First-principles data

## NaLiI2 (I-42d)
r²SCAN results
cell volume V: 611.0 Å³
number of formula units Z: 4
volume per atom: 38.19 Å³